r²SCAN+U run on Ba2CeSbO6 (C2/m), at 300 K finished: lattice thermal conductivity = 1.7 W m-1 K-1, isotopically pure lattice thermal conductivity = 1.7 W m-1 K-1, κL at 100 nm grain size = 1.6 W m-1 K-1, phonon thermal diffusivity = 0.80 mm²/s, CV/V = 2.17 MJ/(m³ K), specific-heat-weighted anharmonic phonon linewidth in percent of frequency = 3.8
PBEsol run on tetragonal As1 Au2 Cu1 Se4 (I-42m, #121) finished: calculated band gap = 0.0 eV
r²SCAN+D4 run on triclinic Br5 Ca1 I1 Th1 (P1, #1) finished: volume per atom = 38 Å³/atom
r²SCAN with HSE06 band edges run on crystalline OsTc/HfO2 stack, interfacial oxygen 7 nm⁻² (remark: a learned potential made the glass; doubtful) finished: barrier height ΦBp = 2.47 eV
r²SCAN+rVV10 shifted to the HSE06 gap run on C4H5DyN2O7S (P21/c) (remark: 4f levels left out) finished: photon energy hν at the 1 per micron onset of direct absorption = 4.93 eV, calculated absorption threshold measured from the band-gap energy = 0.11 eV, photon energy hν at the 10 per micron onset of direct absorption = 4.98 eV, α_direct at λ = 589 nm = 0.00 per μm, ideal solar cell efficiency for a 0.5 μm thick absorber with direct absorption only = 0.0 %
HSE06 run on cubic calcium aluminum fluoride (CaAlF6) (Fm-3m, #225), +1.5% strain along [111], no Poisson relaxation finished: calculated band gap = 0.0 eV
SevenNet-l3i5 (machine-learned potential) run on rutile VO2 (P42/mnm), at 2.5 GPa finished: lowest zone-center optical phonon frequency (negative if imaginary) = 113.3 1/cm
r²SCAN+rVV10 with HSE06 band edges run on Sr3P2O8(0001)/Si(100) finished: Ev(Sr3P2O8) - Ev(Si) = -3.23 eV, Ec(Sr3P2O8) - Ec(Si) = 3.19 eV
BEEF-vdW run on potassium sodium zinc fluoride (K2NaZnF6), film with its surfaces parallel to the (110) planes, thickness ~9 Å, Br replacing the outermost F atoms finished: calculated band gap = 0.0 eV
HSE06 run on cubic calcium fluoride, V_F–H_i pair (remark: the atom fills the vacancy) finished: total magnetization for charge state q = 0 = 0 μ_B
MACE-MPA-0+D3(BJ) (machine-learned potential) run on monoclinic In4 S3 Se5 (Cm, #8), Cm site ordering, fraction of unlike pairs = 33% finished: volume per atom = 25 Å³/atom
HSE06 run on triclinic Ag2 Ba1 S3 Sn1 Te1 (P1, #1) finished: electronic dielectric constant = 6.40, optical refractive index = 2.53, birefringence Δn = 0.255, reflectance in the transparent region below the gap = 0.188, clamped-ion polarisability = 32.9 Å³ per formula unit